Calculated properties

ordered Hf0.5Zr0.5O2 [Pc], Si-Si pair (Si_Hf–Si_Hf), chemically ordered alloy
functional: r²SCAN
remark: some electrons of Si_Hf–Si_Hf(-2) may be the host's own
metastable transition level above valence band (-1/-2): 3.83 eV

zinc-blende GaAs [F-43m], O on As's site next to O on As's site
functional: r²SCAN
metastable transition level above valence band (+2/+1): 0.28 eV